Q: What does DFT-PBEsol give for Ru4Rh2CoIrAl8 (Cmmm)?
A: The cell volume is 415.2 Å³, the number of formula units Z is 2 and the volume per atom is 12.98 Å³.

Task: estimate the DFT-PBEsol result for ordered HfPtGe$_{0.5}$Sn$_{0.5}$ (R3m).
Answer: unit cell volume (hexagonal axes) 360.0 Å³ and number of atoms in the cell 18

Q: What does r2SCAN+D3(BJ) give for ordered Mg$_{0.5}$Cd$_{0.5}$PbO$_{2}$ (Pmm2)?
A: The cell volume V is 138.5 Å³ and the number of atoms in the cell is 8.

Q: What does DFT-PBEsol give for BaSrNH (Cm)?
A: The volume of the unit cell (24 atoms) is 488.9 Å³.

Q: What does WC give for BaSiS$_{3}$ (C2/m)?
A: The volume of the unit cell is 481.7 Å³ and the number of atoms in the cell is 20.

Task: estimate the WC result for Cd$_{3}$MgS$_{3}$Se (P3m1).
Answer: volume of the conventional unit cell 202.7 Å³ and number of formula units Z 1

Q: What does DFT-r2SCAN give for CsRbGeCl3Br (Amm2)?
A: The unit cell volume is 953.4 Å³, the number of formula units Z is 4 and the volume per atom is 34.05 Å³.

Q: What does rev-vdW-DF2 give for cubic TlI?
A: The volume of the conventional unit cell (Z = 1) is 74.40 Å³.

Q: What does DFT-PBEsol give for VZrHfN$_{2}$ (R3m)?
A: The unit-cell volume (hexagonal axes) is 185.8 Å³ and the number of formula units Z is 3.

Q: What does r2SCAN+U+rVV10 give for RuCoCa$_{2}$O$_{6}$ (C2/m)?
A: The unit cell volume (Z = 2) is 214.6 Å³.

Q: What does DFT-r2SCAN give for Ca$_{6}$Se$_{3}$Te$_{2}$S (C2/m)?
A: The volume of the unit cell is 665.0 Å³ and the number of formula units Z is 2.

Q: What does r2SCAN+rVV10 give for ZrCo2Sb2 (I4/mmm)?
A: The conventional cell volume (10 atoms) is 177.3 Å³.

Task: estimate the HISS result for Pt$_{5}$TiP (P4/mmm).
Answer: volume of the conventional unit cell (7 atoms) 104.1 Å³

Q: What does HISS give for Ba2Cu2HfSe5 (C2/m)?
A: The cell volume (20 atoms) is 506.2 Å³.

Q: What does SG4 give for W$_{3}$Ta$_{5}$ (R32)?
A: The unit cell volume (hexagonal axes) is 415.3 Å³ and the number of formula units Z is 3.

Task: estimate the DFT-PBEsol result for PbCdSSe (R3m).
Answer: unit cell volume (hexagonal axes) 285.7 Å³, number of atoms in the cell 12 and volume per atom 23.81 Å³